{"compound": "CH5ClNO3PZn", "space_group": "P21/c", "method": "r²SCAN+rVV10", "mean vibrational wavenumber of the N sublattice [1/cm]": 710, "mean vibrational wavenumber of the H sublattice [1/cm]": 1738, "mean vibrational wavenumber of the Zn sublattice [1/cm]": 178, "mean vibrational wavenumber of the C sublattice [1/cm]": 801, "mean vibrational wavenumber of the P sublattice [1/cm]": 620, "mean vibrational wavenumber of the O sublattice [1/cm]": 494}
{"compound": "CoSb2O4", "space_group": "P42/m", "method": "r²SCAN+U", "mean vibrational wavenumber of the Co sublattice [1/cm]": 209, "mean vibrational wavenumber of the Sb sublattice [1/cm]": 162, "mean vibrational wavenumber of the O sublattice [1/cm]": 414}
{"compound": "C4H8ClLiO2", "space_group": "P212121", "method": "r²SCAN+rVV10", "mean vibrational wavenumber of the Li sublattice [1/cm]": 386, "mean vibrational wavenumber of the H sublattice [1/cm]": 1712, "mean vibrational wavenumber of the C sublattice [1/cm]": 830, "mean vibrational wavenumber of the O sublattice [1/cm]": 548, "mean vibrational wavenumber of the Cl sublattice [1/cm]": 126}
{"compound": "Tl2Cu2NpS4", "space_group": "C2/m", "method": "r2SCAN", "mean vibrational wavenumber of the Tl sublattice [1/cm]": 39, "mean vibrational wavenumber of the Cu sublattice [1/cm]": 114, "mean vibrational wavenumber of the Np sublattice [1/cm]": 101, "mean vibrational wavenumber of the S sublattice [1/cm]": 221}
{"compound": "YNiSi3", "space_group": "Cmmm", "method": "r2SCAN", "mean vibrational wavenumber of the Y sublattice [1/cm]": 161, "mean vibrational wavenumber of the Ni sublattice [1/cm]": 221, "mean vibrational wavenumber of the Si sublattice [1/cm]": 291}
{"compound": "Sr2Fe2OS2F2", "space_group": "I4/mmm", "method": "r2SCAN", "mean vibrational wavenumber of the Sr sublattice [1/cm]": 132, "mean vibrational wavenumber of the Fe sublattice [1/cm]": 158, "mean vibrational wavenumber of the O sublattice [1/cm]": 363, "mean vibrational wavenumber of the S sublattice [1/cm]": 210, "mean vibrational wavenumber of the F sublattice [1/cm]": 265}
{"compound": "palladium phosphide sulfide", "space_group": "Pbcn", "method": "r²SCAN+rVV10", "mean vibrational wavenumber of the Pd sublattice [1/cm]": 160, "mean vibrational wavenumber of the P sublattice [1/cm]": 361, "mean vibrational wavenumber of the S sublattice [1/cm]": 288}
{"compound": "Er2B2O5Cl2", "space_group": "Pbam", "method": "r2SCAN", "mean vibrational wavenumber of the Er sublattice [1/cm]": 133, "mean vibrational wavenumber of the B sublattice [1/cm]": 905, "mean vibrational wavenumber of the O sublattice [1/cm]": 511, "mean vibrational wavenumber of the Cl sublattice [1/cm]": 138}
{"compound": "LaZnSn", "space_group": "P63/mmc", "method": "r2SCAN", "mean vibrational wavenumber of the La sublattice [1/cm]": 103, "mean vibrational wavenumber of the Zn sublattice [1/cm]": 131, "mean vibrational wavenumber of the Sn sublattice [1/cm]": 115}
{"compound": "Ca2ZnAsN", "space_group": "P21/m", "method": "r2SCAN", "mean vibrational wavenumber of the Ca sublattice [1/cm]": 190, "mean vibrational wavenumber of the Zn sublattice [1/cm]": 171, "mean vibrational wavenumber of the As sublattice [1/cm]": 146, "mean vibrational wavenumber of the N sublattice [1/cm]": 404}
{"compound": "Ba3Se2S", "space_group": "C2/c", "method": "r²SCAN+rVV10", "mean vibrational wavenumber of the Ba sublattice [1/cm]": 88, "mean vibrational wavenumber of the Se sublattice [1/cm]": 112, "mean vibrational wavenumber of the S sublattice [1/cm]": 168}
{"compound": "LaCrO4F", "space_group": "C2/m", "method": "r2SCAN", "mean vibrational wavenumber of the La sublattice [1/cm]": 133, "mean vibrational wavenumber of the Cr sublattice [1/cm]": 455, "mean vibrational wavenumber of the O sublattice [1/cm]": 420, "mean vibrational wavenumber of the F sublattice [1/cm]": 237}